Calculated properties

Pd8SnBi2 in C2/m | r2SCAN | plasma frequency 4.64 eV | rms Fermi velocity 5.97 ×10⁵ m/s | resistivity times mean free path 14.4 ×10⁻¹⁶ Ω m² | lowest plasma frequency 3.98 eV | highest plasma frequency 5.30 eV | resistivity times mean free path along best axis 11.6 ×10⁻¹⁶ Ω m²
FeRhCu in No. 129 | r2SCAN | plasma frequency 5.45 eV | rms Fermi velocity 5.33 ×10⁵ m/s | resistivity times mean free path 10.9 ×10⁻¹⁶ Ω m² | lowest plasma frequency 5.00 eV | highest plasma frequency 5.66 eV | resistivity times mean free path along best axis 9.39 ×10⁻¹⁶ Ω m²
Sc₄AuC₂ in No. 63 | r2SCAN | plasma frequency 1.75 eV | rms Fermi velocity 1.88 ×10⁵ m/s | resistivity times mean free path 35.0 ×10⁻¹⁶ Ω m² | lowest plasma frequency 1.08 eV | highest plasma frequency 2.50 eV | resistivity times mean free path along best axis 20.8 ×10⁻¹⁶ Ω m²
CaCuSb in P63/mmc | r2SCAN | plasma frequency 0.39 eV | rms Fermi velocity 2.75 ×10⁵ m/s | lowest plasma frequency 0.23 eV | highest plasma frequency 0.44 eV | resistivity times mean free path along best axis 896 ×10⁻¹⁶ Ω m²
La₃Pd₂Ag₃ in No. 63 | r2SCAN | plasma frequency 2.77 eV | rms Fermi velocity 3.70 ×10⁵ m/s | resistivity times mean free path 25.2 ×10⁻¹⁶ Ω m² | lowest plasma frequency 2.04 eV | highest plasma frequency 3.27 eV | resistivity times mean free path along best axis 18.4 ×10⁻¹⁶ Ω m²
TiRhIrCu in No. 47 | r2SCAN | plasma frequency 4.27 eV | rms Fermi velocity 3.44 ×10⁵ m/s | resistivity times mean free path 10.5 ×10⁻¹⁶ Ω m² | lowest plasma frequency 3.24 eV | highest plasma frequency 4.90 eV | resistivity times mean free path along best axis 7.85 ×10⁻¹⁶ Ω m²
La₃Ni₇Ga₄ in No. 12 | r2SCAN | plasma frequency 3.06 eV | rms Fermi velocity 3.35 ×10⁵ m/s | resistivity times mean free path 19.1 ×10⁻¹⁶ Ω m² | lowest plasma frequency 2.19 eV | highest plasma frequency 3.86 eV | resistivity times mean free path along best axis 12.1 ×10⁻¹⁶ Ω m²
Ca₃ZnIn in No. 63 | r2SCAN | plasma frequency 3.60 eV | rms Fermi velocity 4.92 ×10⁵ m/s | resistivity times mean free path 19.9 ×10⁻¹⁶ Ω m² | lowest plasma frequency 3.55 eV | highest plasma frequency 3.66 eV | resistivity times mean free path along best axis 19.2 ×10⁻¹⁶ Ω m²
YAg₃Pd₄O₁₂ in No. 204 | r2SCAN | plasma frequency 3.10 eV | rms Fermi velocity 3.01 ×10⁵ m/s | resistivity times mean free path 15.9 ×10⁻¹⁶ Ω m²
LaRh₄Ir₂ in No. 139 | r2SCAN | plasma frequency 4.75 eV | rms Fermi velocity 3.32 ×10⁵ m/s | resistivity times mean free path 8.27 ×10⁻¹⁶ Ω m² | lowest plasma frequency 4.23 eV | highest plasma frequency 5.66 eV | resistivity times mean free path along best axis 6.14 ×10⁻¹⁶ Ω m²
BaCa₄Au₄ in No. 86 | r2SCAN | plasma frequency 2.11 eV | rms Fermi velocity 2.69 ×10⁵ m/s | resistivity times mean free path 33.3 ×10⁻¹⁶ Ω m² | lowest plasma frequency 2.00 eV | highest plasma frequency 2.32 eV | resistivity times mean free path along best axis 29.2 ×10⁻¹⁶ Ω m²
Au₂Bi₃ in No. 15 | r2SCAN+rVV10 | plasma frequency 4.73 eV | rms Fermi velocity 7.42 ×10⁵ m/s | resistivity times mean free path 17.8 ×10⁻¹⁶ Ω m² | lowest plasma frequency 4.36 eV | highest plasma frequency 5.33 eV | resistivity times mean free path along best axis 14.4 ×10⁻¹⁶ Ω m²
Ti₃VN₄ in No. 221 | r2SCAN | plasma frequency 3.52 eV | rms Fermi velocity 3.89 ×10⁵ m/s | resistivity times mean free path 16.2 ×10⁻¹⁶ Ω m²
Ca₈PdAg₂ in No. 8 | r2SCAN | plasma frequency 2.72 eV | rms Fermi velocity 3.68 ×10⁵ m/s | resistivity times mean free path 26.2 ×10⁻¹⁶ Ω m² | lowest plasma frequency 2.28 eV | highest plasma frequency 3.00 eV | resistivity times mean free path along best axis 23.5 ×10⁻¹⁶ Ω m²
Au₈ZnGe₂ in No. 12 | r2SCAN | plasma frequency 5.33 eV | rms Fermi velocity 8.48 ×10⁵ m/s | resistivity times mean free path 15.6 ×10⁻¹⁶ Ω m² | lowest plasma frequency 5.24 eV | highest plasma frequency 5.41 eV | resistivity times mean free path along best axis 15.3 ×10⁻¹⁶ Ω m²
SrPtAu in No. 74 | r2SCAN | plasma frequency 3.52 eV | rms Fermi velocity 6.47 ×10⁵ m/s | resistivity times mean free path 27.0 ×10⁻¹⁶ Ω m² | lowest plasma frequency 3.29 eV | highest plasma frequency 3.72 eV | resistivity times mean free path along best axis 25.0 ×10⁻¹⁶ Ω m²